Computed values

Q: What does DFT (PBEsol) give for Pd₂CoSb [Fm-3m, #225] (remark: the magnetic order is undecided)?
A: The total magnetic moment per atom is 0.41 Bohr magnetons per atom.

Q: What does r2SCAN meta-GGA give for alpha-BaZn₂As₂ [Pnma, #62]?
A: The average net Bader charge per Ba atom is 1.36 e, the average net Bader charge per Zn atom is 0.47 e and the average net Bader charge per As atom is -1.15 e.

Task: estimate the r²SCAN+rVV10 with HSE06 band edges result for P63/mmc GaS(0001) on P-3m1 SrZn2P2(0001).
Answer: VBO (GaS relative to SrZn₂P₂) -1.45 eV and CBO (GaS relative to SrZn₂P₂) -0.62 eV

Q: What does r2SCAN meta-GGA give for TiSnO₄ [Cmmm, #65]?
A: The mean Ti Bader volume is 7.0 Å^3, the mean Sn Bader volume is 9.7 Å^3 and the mean O Bader volume is 12.7 Å^3.

Task: estimate the r²SCAN+rVV10 result for Ba₂PbAsP [P2₁/m, #11].
Answer: shortest Pb–P bond length 2.64 Å, shortest Pb–As bond length 2.98 Å and shortest Ba–P bond length 3.10 Å

Task: estimate the r2SCAN meta-GGA result for Cr₉Ru₄ [R-3m, #166].
Answer: average volume per atom 12.3 A^3/atom

Task: estimate the MACE-MPA-0 (machine-learned potential) result for Pd₄Mn₅ [Immm, #71] (remark: not the ground state).
Answer: bulk modulus 90 GPa

Q: What does HSE06 hybrid DFT give for C in an interstitial position (Cᵢ) in a-Zr₂Al₂O₇ (remark: this method failed its lab check; a learned potential made the glass)?
A: The σ of ε(-2/-3) − E_VBM over sites is 0.69 eV, the σ of ε(-3/-4) − E_VBM over sites is 0.85 eV, the σ of ε(+4/+2) − E_VBM over sites is 0.28 eV, the σ of ε(+2/0) − E_VBM over sites is 0.27 eV, the σ of ε(0/-2) − E_VBM over sites is 0.24 eV and the σ of ε(-2/-4) − E_VBM over sites is 0.61 eV.

Task: estimate the r2SCAN meta-GGA result for CaRh₂O₄ [Pnma, #62] (300 K).
Answer: phonon frequency at which cumulative κ_lat reaches 50% of the total 101 1/cm and phonon frequency at which cumulative κ_lat reaches 90% of the total 209 1/cm

Task: estimate the r2SCAN meta-GGA result for Ba₂CuF₆ [Cmce, #64].
Answer: effective hole mass along the crystallographic c axis 5.2 mₑ and hole mass along the b-axis 5.5 mₑ

Task: estimate the r²SCAN with spin–orbit coupling result for p-type transport in Cu₂Ga₂TeS₃ [C2, #5] (remark: The undoped crystal's own electrons and holes change the coefficient by 10 μV/K or more up to 10¹⁸ per cm³ at 900 K, and the second set's often at heavier doping and lower temperature too. Those values hang on the gap, and on giving electrons and holes the same relaxation time. r2SCAN usually makes a gap too narrow. HSE06 gives these bands a gap of 1.74 eV).
Answer: maximum power factor per unit relaxation time (PF/τ) at 300 K 15 ×10¹⁰ W/(m K² s), maximum power factor per unit relaxation time (PF/τ) at 600 K 42 ×10¹⁰ W/(m K² s) and maximum power factor per unit relaxation time (PF/τ) at 900 K 60 ×10¹⁰ W/(m K² s)

Q: What does HSE06 hybrid DFT give for In5NP2Sb2 [R3m] (remark: doubtful: it includes the strain energy of another functional's geometry)?
A: The ΔHf is 0.02 eV per atom.

Q: What does r2SCAN meta-GGA give for Ca(PF6)F [P-1]?
A: The main component Vzz of the EFG tensor at Ca is 3.20 ×10²¹ V/m², the ηQ(Ca) is 0.47, the abs(CQ) for Ca is 3.16 MHz, the highest-frequency Ca NQR line is 0.662 MHz, the main component Vzz of the EFG tensor at P is -2.44 ×10²¹ V/m² and the ηQ(P) is 0.16.

Task: estimate the r2SCAN meta-GGA result for RbPdH₃ [P6₃/mmc, #194].
Answer: palladium 4d density of states at the Fermi energy per eV per palladium atom 0.14 and hydrogen 1s density of states at the Fermi energy per eV per hydrogen atom 0.075

Q: What does r²SCAN+U give for ZnVO3 [P-1]?
A: The total magnetic moment per atom is 0.20 Bohr magnetons per atom.

Task: estimate the PBE0 result for Ca on Zr's site next to a vacancy of O in monoclinic ZrO2 [P21/c].
Answer: trap level Et − Ev (0/1−) 4.62 eV and trap level Et − Ev (1−/2−) 5.23 eV

Q: What does r2SCAN meta-GGA give for FeRuSi₂ [Pmma, #51]?
A: The average net Bader charge per Fe atom is -0.38 e, the average net Bader charge per Ru atom is -0.92 e and the average net Bader charge per Si atom is 0.65 e.

Task: estimate the PET-OMat-S (machine-learned potential) result for a 2D form of WTiSeS₃.
Answer: ΔHf -0.90 eV per atom

Task: estimate the r2SCAN meta-GGA result for Y₆SnAs₃S₂ [C2/m, #12].
Answer: computed energy gap 0.00 eV

Task: estimate the PBEsol+DMFT at 600 K with a fixed double counting result for Cu₂TaNiS₄ [P-42m, #111] (double counting: fixed, bands: pbesol, kelvin: 600).
Answer: relative DMFT spectral weight of the magnetic ions at the poorer gap edge (taken as 0 for no gap or a gap set by a wide band) 32 %

Q: What does DD-RSH-CAM give for a Cd-on-Mg antisite (Cd_Mg) in ordered Mg₀.₄Cd₀.₆Se [I-4m2, #119] (remark: further charges may be stable)?
A: The trap level Et − Ev (2+/0) is 0.13 eV and the trap depth Ec − Et (2+/0) is 2.80 eV.

Q: What does r2SCAN meta-GGA give for Sr₂MgCu [Amm2, #38]?
A: The energy above the hull (EAH) is 111 meV/atom, the E_coh is 2.27 eV per atom and the theoretical density is 3.22 g/cc.

Q: What does r²SCAN+rVV10 give for K₆PtAs₂ [R-3m, #166]?
A: The 3p orbital population per K atom (occupied states) is 6.0, the band center ε_3p − EF of occupied K states is -15.64 eV, the 5d orbital population per Pt atom (occupied states) is 9.4, the band center ε_5d − EF of occupied Pt states is -2.17 eV, the 4s orbital population per As atom (occupied states) is 1.8 and the band center ε_4s − EF of occupied As states is -9.89 eV.

Q: What does r²SCAN+rVV10 give for Ag₂SnSe₃ [Fdd2, #43]?
A: The me* along c is 0.13 mₑ, the conduction-band effective mass along b is 0.14 mₑ and the electron effective mass along the a axis is 0.19 mₑ.